Calculations on TaSc₂BiO₈ (#44) with r2SCAN+rVV10 yield a cell volume V of 295.4 Å³ and a number of formula units Z of 2.
Calculations on Y4CaCdSe8 (F-43m) with MACE-MPA-0+D3(BJ) (machine-learned potential) yield a cell volume V of 1646 Å³ and a number of formula units Z of 4.
Calculations on SnPdNi₂ (#123) with r²SCAN yield a cell volume V (4 atoms) of 55.21 Å³.
Calculations on NaAg2Cu2Fe5Se10 (I-4) with r2SCAN+U yield a cell volume V (80 atoms) of 1895 Å³.
With vdW-DF-C09, we obtain for Ba2SrSn3O9 (Cmmm) a cell volume V of 425.7 Å³ and a number of atoms in the cell of 30.
With r²SCAN, we obtain for TaYPbO₆ (#14) a cell volume V (36 atoms) of 463.0 Å³ and a volume per atom of 12.86 Å³.
Calculations on ZrPu₂PaN₄ (#10) with r²SCAN yield a cell volume V (Z = 1) of 115.1 Å³ and a volume per atom of 14.39 Å³.
Calculations on AlBaSi (#187) with r²SCAN yield a cell volume V (3 atoms) of 83.70 Å³.
Calculations on InAl2P3 (Imm2) with r²SCAN yield a cell volume V of 265.2 Å³ and a number of atoms in the cell of 12.
Calculations on AsOBr (#5) with r2SCAN+D4 yield a cell volume V of 289.1 Å³ and a number of atoms in the cell of 12.
Calculations on TaN (P-62m) with PBEsol yield a cell volume V (Z = 3) of 67.27 Å³.
With PBEsol, we obtain for NiAl3 (C2/m) a cell volume V (8 atoms) of 111.4 Å³ and a volume per atom of 13.92 Å³.